Computed values

r2SCAN+rVV10 predicts that a sheet of 1T-chromium ditelluride (2 monolayers) has an energy of cleavage of 0.50 J/m2. r2SCAN gives double perovskite OsNiPb₂O₆ a calculated density of 10.22 g cm⁻³, a signed distance to the hull of all other phases (positive above) of 30 meV per atom, a cohesive energy of the solid of 4.73 eV/atom and a density of states at the Fermi energy of 0.23 per eV per atom. Experimentally, SrS (Fm-3m) has a = 6.02 Å (cubic) and a density of 3.643 g/cm³. PBEsol predicts that rock-salt strontium sulfide [#225] has a unit-cell parameter a of 5.976 angstrom, a calculated density of 3.724 g cm⁻³, a mean nearest-neighbor separation of 2.988 angstrom and an average nearest-neighbor distance around Sr (CN = 6) of 2.988 angstrom. r2SCAN gives copper(II) chromate [#63] a maximum on-site magnetic moment of 0.67 μ_B, a net magnetization of 0.00 T and a magnetic energy difference ΔE = E_other − EFM (lowest-energy other order) of -5 meV per magnetic atom.